Computed values

compound & space group & system & method & remark & result \\
\hline
Sr$_{2}$Ag$_{4}$In$_{3}$ & Cmce & - & DFT-r2SCAN & - & absorption cross section per particle volume (C$_{abs}$/V) for a small sphere immersed in water, 400 to 700 nm 26 μm²/μm³; absorption cross section per particle volume (C$_{abs}$/V) for a small sphere immersed in water, 700 to 1350 nm 3.6 μm²/μm³ \\
Am2O(PO4)2 & Cmce & - & DFT-r2SCAN & - & enthalpy of formation -2.72 eV atom⁻¹ \\
Sc$_{2}$PdO & C2/m & - & DFT-r2SCAN & - & real permittivity ε′ at 633 nm -1.9; imaginary part of the dielectric function at 633 nm 9.8 \\
Ca$_{2}$ScIn$_{3}$O$_{8}$ & Cm & - & DFT-PBEsol & - & effective mass of electrons 0.34 m_e \\
largely disordered Ca$_{3}$Mo/Al$_{2}$O$_{3}$ stack & - & - & r²SCAN with HSE06 band edges & a learned potential made the glass; doubtful & E$_{F}$ − E$_{v}$ at the interface 5.364 eV \\
Hf$_{2}$Pd$_{4}$In$_{3}$ & P$\bar{3}$m1 & - & DFT-r2SCAN & - & indium 5p occupation number per atom 2.3; band center ε_5p − E$_{F}$ of occupied In states -3.49 eV \\
YSc$_{2}$Ga$_{4}$ & I4/mmm & - & DFT-r2SCAN & - & volume 19.9 Å³ per atom \\
Zn$_{2}$BeSe$_{3}$ & Cmc2$_{1}$ & antimony at the selenium position & the study of a defect (r²SCAN, against HSE06's band edges, with one trapped carrier's self-interaction removed) & - & defect formation energy at mid-gap under the most favorable growth conditions 1.09 eV \\